r²SCAN gives Ni8Pt2Cu (C2/m) a net magnetic moment of 0.6 μB per atom.
r²SCAN gives FeCoNi6 (P4/mmm) a net magnetic moment of 1.2 μB per atom.
r2SCAN+rVV10 predicts that Rb2OsOCl5 (I4mm) has a net magnetic moment of 0.0 μB per atom.
r²SCAN predicts that Zn3(AsO4)2 (R3) has a net magnetic moment of 0.0 μB per atom.
OFR2 predicts that Ni2TaPO7 (Cm) (remark: not the ground state) has a net magnetic moment of 0.4 μB per atom.
r²SCAN gives ScAl (P4/mmm) a net magnetic moment of 0.0 μB per atom.
r²SCAN gives Mg2Cr5C3 (I4/mmm) a net magnetic moment of 0.0 μB per atom.
r²SCAN predicts that La3O4F (Cmcm) has a net magnetic moment of 0.0 μB per atom.
r²SCAN gives KEuCr2O8 (C2/m) a net magnetic moment of 0.5 μB per atom.
r2SCAN+U gives CuCo2O4 (I41/amd) a net magnetic moment of 0.0 μB per atom.
r2SCAN+U predicts that Na3Li2PuO6 (C2/m) has a net magnetic moment of 0.1 μB per atom.
rev-vdW-DF2 gives Fe3Ni (P2/m) a net magnetic moment of 2.0 μB per atom.
HSE gives Ti4GaCuZn6 (P2/m) (SL with (m, n) = (1, 1)) a net magnetic moment of 0.5 μB per atom.
r2SCAN+U gives BiCrIrO6 (P42nm) a net magnetic moment of 0.2 μB per atom.
r²SCAN predicts that Mn2Fe2Ni2GaAl (P-4m2) has a net magnetic moment of 0.8 μB per atom.
GGA-PBEsol predicts that Co2NiAl (P4/mmm) has a net magnetic moment of 0.7 μB per atom.